DFT results

AMSET without the carriers' screening of phonons (r2SCAN's bands fitted to HSE06's, with spin-orbit coupling) run on chalcopyrite AgGaSe2 [I-42d, no. 122] finished: polar optical phonon (POP) fraction of intrinsic hole scattering at 600 K = 90 %, thermoelectric power factor (PF) anisotropy ratio, best/worst axis, with hole doping optimized for the best axis (AMSET, T = 600 K) = 1.1, peak thermoelectric power factor (PF) for holes along the most favorable axis calculated with AMSET at 600 K = 9.9 μW/(cm K²), AMSET-predicted p-type electrical conductivity at a carrier density of 10¹⁹ cm⁻³ and T = 600 K = 22 S/cm, hole drift mobility μ computed using AMSET at a carrier density of 10¹⁹ cm⁻³ and 600 K = 14 cm2/V·s
AMSET without the carriers' screening of phonons (r2SCAN's bands fitted to HSE06's, with spin-orbit coupling) run on ordered Hg0.2Cd0.8Te [R3m, no. 160] finished: polar optical phonon (POP) fraction of intrinsic hole scattering at 600 K = 93 %, thermoelectric power factor (PF) anisotropy ratio, best/worst axis, with hole doping optimized for the best axis (AMSET, T = 600 K) = 1.8, peak thermoelectric power factor (PF) for holes along the most favorable axis calculated with AMSET at 600 K = 6.4 μW/(cm K²), AMSET-predicted p-type electrical conductivity at a carrier density of 10¹⁹ cm⁻³ and T = 600 K = 32 S/cm, hole drift mobility μ computed using AMSET at a carrier density of 10¹⁹ cm⁻³ and 600 K = 20 cm2/V·s